compound; symmetry; functional; result; experiment
F5KO2V2; I4/mmm, No. 139; r²SCAN+rVV10; "density 3.68 g/cm³; energy above competing phases 63 meV/atom; cohesive energy 5.12 eV/atom"; -
caesium hexachloroantimonate; R-3m, No. 166; r²SCAN+rVV10; "density 3.24 g/cm³; energy above competing phases 27 meV/atom; cohesive energy 2.80 eV/atom"; -
Na2PtO3; C2/c; GGA-PBE; "density 6.93 g/cm³; energy above competing phases 145 meV/atom; cohesive energy 3.86 eV/atom"; -
IrSnTh; P-62m, No. 189; r²SCAN; "density 13.22 g/cm³; energy above competing phases -131 meV/atom; cohesive energy 6.38 eV/atom; states at Fermi level 0.21 per eV per atom"; -
MgO6Pr2Pt; P21/c, No. 14; r²SCAN; "density 8.03 g/cm³; energy above competing phases -60 meV/atom"; -
OsPaSe4; P2/m, No. 10; r²SCAN+rVV10; "density 8.50 g/cm³; energy above competing phases 154 meV/atom; cohesive energy 5.20 eV/atom; states at Fermi level 0.53 per eV per atom"; -
rhombohedral Sb2Te3; R-3m; rev-vdW-DF2; "density 6.35 g/cm³; energy above competing phases -30 meV/atom; states at Fermi level 0.00 per eV per atom"; density 6.5 g/cm³ (300 K)
TmScS3; R32; r²SCAN; "density 4.54 g/cm³; energy above competing phases 34 meV/atom"; -
CaNiRu; Imma, No. 74; r²SCAN; "density 6.69 g/cm³; cohesive energy 4.38 eV/atom; states at Fermi level 0.79 per eV per atom"; -
NOU; R-3m, No. 166; r²SCAN+rVV10; "density 11.80 g/cm³; energy above competing phases 13 meV/atom; cohesive energy 7.20 eV/atom"; -
K2B12H3I9; R3; r²SCAN; "density 3.21 g/cm³; energy above competing phases -14 meV/atom; cohesive energy 4.10 eV/atom"; -
I2N2Te2Zr3; C2/m, No. 12; r²SCAN+rVV10; "density 5.85 g/cm³; energy above competing phases 75 meV/atom; cohesive energy 5.33 eV/atom"; -
Ni3Tl2S2; R-3m; GGA-PBEsol; "density 9.28 g/cm³; states at Fermi level 0.59 per eV per atom"; -
cubic perovskite rubidium triiodoplumbate; -; r²SCAN+rVV10; "density 4.56 g/cm³; energy above competing phases 99 meV/atom; cohesive energy 2.71 eV/atom"; -
Al2Pt3Sr; P6/mmm, No. 191; GGA-PBE; "density 10.80 g/cm³; energy above competing phases -60 meV/atom; cohesive energy 5.20 eV/atom; states at Fermi level 0.24 per eV per atom"; -
beryllium molybdate; P3121, No. 152; r²SCAN+U; density 3.28 g/cm³; -
K2Hg3Se; P-62m; r²SCAN; "density 7.09 g/cm³; energy above competing phases 107 meV/atom; cohesive energy 1.48 eV/atom"; -
Y2Te3; R-3m; GGA-PBE; "density 5.05 g/cm³; energy above competing phases 64 meV/atom; cohesive energy 4.51 eV/atom"; -
BiPt3Se5; P31c, No. 159; GGA-PBEsol; "density 10.47 g/cm³; states at Fermi level 0.22 per eV per atom"; -
GeS3Th; Pnma, No. 62; r²SCAN+rVV10; "density 5.04 g/cm³; energy above competing phases 176 meV/atom; cohesive energy 5.27 eV/atom"; -
TlCdO2Cl; P-3m1; rev-vdW-DF2; "density 6.89 g/cm³; energy above competing phases 66 meV/atom"; -
O6ScSr2Ta; P21/c, No. 14; r²SCAN; "density 6.30 g/cm³; energy above competing phases -76 meV/atom; cohesive energy 6.76 eV/atom"; -
SmNi2Sn2; P4/nmm; r²SCAN; "density 8.62 g/cm³; energy above competing phases -29 meV/atom; states at Fermi level 0.57 per eV per atom"; -
lead lutetium tantalate; I4, No. 79; r²SCAN+rVV10; "density 10.24 g/cm³; energy above competing phases 20 meV/atom; cohesive energy 6.26 eV/atom"; -
BaMgGa; P-62m; r²SCAN; "density 4.21 g/cm³; energy above competing phases 74 meV/atom; cohesive energy 2.49 eV/atom; states at Fermi level 0.42 per eV per atom"; -
CsHg2; Imma; r²SCAN+rVV10; "density 8.23 g/cm³; energy above competing phases -20 meV/atom; cohesive energy 1.04 eV/atom; states at Fermi level 0.62 per eV per atom"; -
stibioclaudetite (AsO3Sb); -; r²SCAN+D4; "density 5.05 g/cm³; energy above competing phases -18 meV/atom"; -
Hf2IrTe2; R-3m; r²SCAN+rVV10; "density 10.44 g/cm³; energy above competing phases 297 meV/atom; cohesive energy 5.90 eV/atom; states at Fermi level 0.30 per eV per atom"; -
SiTa4Te4; Ibam, No. 72; r²SCAN; "density 8.29 g/cm³; energy above competing phases -101 meV/atom; cohesive energy 5.66 eV/atom; states at Fermi level 0.08 per eV per atom"; -
MnRbSb; P4/nmm, No. 129; r²SCAN+rVV10; "density 4.68 g/cm³; cohesive energy 2.89 eV/atom"; -
GeNbRh; Pnma, No. 62; r²SCAN; "density 9.65 g/cm³; energy above competing phases -109 meV/atom; cohesive energy 5.91 eV/atom; states at Fermi level 0.20 per eV per atom"; -
LuTiO3; Pnma; r²SCAN+rVV10; "density 8.13 g/cm³; energy above competing phases 20 meV/atom; cohesive energy 7.17 eV/atom"; -